DFT results

When Ni$_2$Ge (P4/nmm) is calculated with r2SCAN, the imaginary part of the interband dielectric function at 3 eV is 9.2 and the imaginary part of the interband dielectric function at 5 eV is 9.2.
We ran r2SCAN on Ni$_3$Pt$_2$Ga$_8$ (Cmmm) and found that its imaginary part of the interband dielectric function at 3 eV is 12 and its imaginary part of the interband dielectric function at 5 eV is 7.4.
When ThRu (Cmcm) is calculated with r2SCAN, the imaginary part of the interband dielectric function at 0.5 eV is 81, the imaginary part of the interband dielectric function at 0.75 eV is 66, the imaginary part of the interband dielectric function at 1 eV is 50, the imaginary part of the interband dielectric function at 1.25 eV is 41, the imaginary part of the interband dielectric function at 1.5 eV is 34 and the imaginary part of the interband dielectric function at 2 eV is 27.
We ran r2SCAN on Mg$_2$Pd$_5$Si (Pbam) and found that its imaginary part of the interband dielectric function at 0.5 eV is 28, its imaginary part of the interband dielectric function at 0.75 eV is 42, its imaginary part of the interband dielectric function at 1 eV is 59, its imaginary part of the interband dielectric function at 1.25 eV is 45, its imaginary part of the interband dielectric function at 1.5 eV is 39 and its imaginary part of the interband dielectric function at 2 eV is 19.
When Ta$_5$VIr$_2$ (P$\bar{4}$m2) is calculated with r2SCAN, the imaginary part of the interband dielectric function at 3 eV is 19 and the imaginary part of the interband dielectric function at 5 eV is 11.
We ran r2SCAN on TaCrSi (P$\bar{6}$2m) and found that its imaginary part of the interband dielectric function at 0.5 eV is 37, its imaginary part of the interband dielectric function at 0.75 eV is 30, its imaginary part of the interband dielectric function at 1 eV is 23, its imaginary part of the interband dielectric function at 1.25 eV is 32, its imaginary part of the interband dielectric function at 1.5 eV is 43 and its imaginary part of the interband dielectric function at 2 eV is 29.
When TaMoIr6 (P-6m2) is calculated with r2SCAN, the imaginary part of the interband dielectric function at 3 eV is 37 and the imaginary part of the interband dielectric function at 5 eV is 15.
We ran r2SCAN on Pd9In2Te (P4/mmm) and found that its imaginary part of the interband dielectric function at 3 eV is 11 and its imaginary part of the interband dielectric function at 5 eV is 5.3.
When LaYInAl (F$\bar{4}$3m) is calculated with r2SCAN, the imaginary part of the interband dielectric function at 3 eV is 9.9 and the imaginary part of the interband dielectric function at 5 eV is 4.6.
When LaZn (Pmma) is calculated with r2SCAN, the imaginary part of the interband dielectric function at 0.5 eV is 48, the imaginary part of the interband dielectric function at 0.75 eV is 34, the imaginary part of the interband dielectric function at 1 eV is 34, the imaginary part of the interband dielectric function at 1.25 eV is 35, the imaginary part of the interband dielectric function at 1.5 eV is 30 and the imaginary part of the interband dielectric function at 2 eV is 20.
We ran r2SCAN on YPt$_2$Al$_5$ (Immm) and found that its imaginary part of the interband dielectric function at 3 eV is 13 and its imaginary part of the interband dielectric function at 5 eV is 7.3.
We ran r2SCAN on Pt$_2$AgAu (P4mm) and found that its imaginary part of the interband dielectric function at 3 eV is 11 and its imaginary part of the interband dielectric function at 5 eV is 4.9.
When BaSr2RhIn (P4/mmm) is calculated with r2SCAN, the imaginary part of the interband dielectric function at 3 eV is 8.3 and the imaginary part of the interband dielectric function at 5 eV is 4.1.
We ran r2SCAN on Sr$_2$Au$_2$Pb (Cmmm) and found that its imaginary part of the interband dielectric function at 3 eV is 6.3 and its imaginary part of the interband dielectric function at 5 eV is 4.8.
We ran r2SCAN on Sc$_4$Pt$_3$Cu (R$\bar{3}$m) and found that its imaginary part of the interband dielectric function at 3 eV is 3.5 and its imaginary part of the interband dielectric function at 5 eV is 15.
We ran r2SCAN on ordered Hf$_{0.5}$Zr$_{0.5}$Pd$_2$Ga (P$\bar{6}$m2) and found that its imaginary part of the interband dielectric function at 0.5 eV is 25, its imaginary part of the interband dielectric function at 0.75 eV is 29, its imaginary part of the interband dielectric function at 1 eV is 23, its imaginary part of the interband dielectric function at 1.25 eV is 14, its imaginary part of the interband dielectric function at 1.5 eV is 11 and its imaginary part of the interband dielectric function at 2 eV is 6.8.